monoclinic C4H14Cl2NO8Sm in P21 was studied in r²SCAN+rVV10 (remark: 4f levels left out), where its energy above the ground-state hull equals 59 meV/atom and its crystallographic density Dx equals 2.33 g/cm³.

Within r2SCAN, Sr3Cu2Si2 in C2/m (remark: metallic, and in good metals electrons carry most of the heat) is found to have a bulk-to-shear modulus ratio of 1.99, a longitudinal acoustic velocity of 4.17 km/s, a sound velocity vT (shear mode) of 2.29 km/s, an average sound speed v_avg of 2.55 km/s, a characteristic Debye temperature Θ of 257 K and a minimum lattice thermal conductivity of 0.56 W/m·K.

Within r2SCAN, hexagonal Zr3FeAl3Sn2 intermetallic in P-62m is found to have an unsigned on-site spin magnetic moment (Fe, w/ SOC) of 1.30 μ_B.

Within EAM (force field), tetragonal WMoPt4 intermetallic in P4/mmm (+2.4% uniaxial strain along [001]) is found to have a softest optical mode frequency at q = 0 (negative if unstable) of 43.94 cm-1.

Ag2AuTe3 in Immm was studied in r2SCAN, where its EFG Vzz (Ag) equals -1.36 ×10²¹ V/m².

Within r2SCAN, orthorhombic TmRuGe (thulium ruthenium germanide) in Pnma is found to have a nearest-neighbour Ru–Ge distance of 2.51 Å and a nearest-neighbour Tm–Ru distance of 2.89 Å.

tetragonal Fe6RhPt intermetallic in P4/mmm was studied in r2SCAN, where its EFG Vzz (Rh) equals 5.05 ×10²¹ V/m² and its asymmetry parameter of the electric field gradient at Rh equals 0.00.

Within r²SCAN+rVV10, orthorhombic Sr2NiRhGe2 (strontium nickel rhodium germanide) in Ibam is found to have an atomic volume of 24 Å³ per atom.

Within r²SCAN+U, Li6CoO4 in P42/nmc is found to have a high-frequency edge of the phonon DOS of 741 cm-1, a highest LO phonon frequency at Γ of 734 cm-1, a centroid of the phonon DOS of 409 cm-1, an equivalent Debye temperature for the first phonon frequency moment of 784 K, a largest frequency gap in the phonon band structure of 8 cm-1 and a ZPVE of 76.0 meV/atom.

In experiments on ZnTe (cubic, F-43m), the static permittivity is 10.4 (300 K). ZnTe in R3m was studied in PBEsol (remark: doubtful), where its total (electronic + ionic) dielectric constant equals 11.

The (100) facet of orthorhombic Ba3Sb2O in Pbam (outermost layer Ba, subsurface Sb, from the bulk band edges) was studied in HSE06, where its surface EA equals 1.7 eV.

orthorhombic TiSe5 (titanium selenide) in Cmcm was studied in r²SCAN+rVV10, where its nearest-neighbour Se–Se distance equals 2.33 Å and its nearest-neighbour Ti–Se distance equals 2.62 Å.

cubic Ta2Co6B (tantalum cobalt boride) in Fm-3m (no spin) was studied in MS-B86bl, where its electronic density of states near the Fermi level (within about 0.2 eV) equals 0.744 states/eV per atom and its energy relative to the ferromagnetically initialized state equals 8.14 meV per Co atom.

Within r2SCAN, NaCaP3O9 in P-1 is found to have a maximum polar LO phonon wavenumber of 1332 cm-1.

Hf3Be4C5 in R-3m was studied in PBEsol, where its crystallographic density Dx equals 9.14 g/cm³, its energy above the convex hull of competing phases equals 37 meV/atom and its D(EF) equals 0.09 per eV per atom.

Within r²SCAN+rVV10, trigonal HgGeAsBr in P3m1 is found to have an energy above the ground-state hull of 64 meV/atom, an E_coh of 2.56 eV/atom, a crystallographic density Dx of 6.64 g/cm³ and an E_form (SOC) of -0.223 eV/atom.

Within r2SCAN, monoclinic Y6Ga2S (yttrium gallium sulfide) in P21/c is found to have a ΔHf of -0.9 eV/atom.

Within r2SCAN, rhombohedral La6WO12 (lanthanum tungsten oxide) in R-3 is found to have a bulk-to-shear modulus ratio of 2.42, a longitudinal acoustic velocity of 5.56 km/s, a sound velocity vT (shear mode) of 2.87 km/s, an average sound speed v_avg of 3.21 km/s, a characteristic Debye temperature Θ of 380 K and a minimum lattice thermal conductivity of 0.99 W/m·K.

Within r2SCAN, Y2NiZnO6 in C2/m (remark: doubtful: it includes the strain energy of another functional's geometry) is found to have a ΔHf of -2.6 eV/atom.

monoclinic Ba2CN2BrI in Cm was studied in HSE06, where its unit-cell edge length a equals 10.27 Å, its lattice parameter b equals 4.683 Å and its c lattice constant equals 8.676 Å.

Within PBEsol, the (11-20) facet of trigonal Th2N2Se in P-3m1 (6.0 Å film) is found to have a γ_surf of 1.3 J/m^2.

Within DD-RSH-CAM, the S self-interstitial (S_{i}) in monoclinic strontium thiocyanate (Sr(SCN)2) in C2/c is found to have an E(1−/2−) - E_VBM of 4.37 eV and an E_CBM - E(1−/2−) of 2.15 eV.

Within HSE06, trigonal Mg3Al2N4 (magnesium aluminum nitride) in P-3m1 is found to have an ε∞ of 4.59, a frequency of the softest optical mode at the Brillouin-zone center of 154 cm-1 and a maximum zone-center phonon frequency with LO-TO splitting of 915 cm-1.

Within r²SCAN+rVV10, P-3m1 MgI2(0001) on C2/c VS4(11-1) is found to have a W_sep of 0.18 J/m^2, a shortest distance across the interface of 3.53 Å and an interfacial dipole of -0.08 eV.